Simulation summary

TaZr3Ca23TlO32 (space group Fmm2, #42)
functional: r2SCAN0
unit-cell volume: 3487 Å³
number of atoms in the cell: 240

NbZrSi2SbSe (space group P4/nmm, #129)
functional: r2SCAN meta-GGA
volume of the conventional unit cell: 221.5 Å³
number of formula units Z: 2

ZnBeGe2As4 (space group I-4, #82)
functional: GGA-PBEsol
unit cell volume (Z = 2): 334.9 Å³
volume per atom: 20.93 Å³

ZnAl2Se4 (space group I-4)
functional: PET-OMat-S+D3(BJ) (machine-learned potential)
volume of the conventional unit cell (Z = 2): 329.8 Å³

Ni3Mg2O6 (space group C2/m, #12)
functional: HSE06 hybrid DFT
unit cell volume: 211.6 Å³
number of formula units Z: 2

ScHfRuIr (space group F-43m)
functional: r2SCAN meta-GGA
conventional cell volume: 267.7 Å³
number of formula units Z: 4

C6Al2Cl10N2S4 (space group P-1, #2)
functional: r2SCAN+D3(BJ)
unit cell volume: 524.3 Å³
number of atoms in the cell: 24

hcp Pb (space group P63/mmc)
functional: PBE+rVV10L
unit cell volume: 61.64 Å³
number of atoms in the cell: 2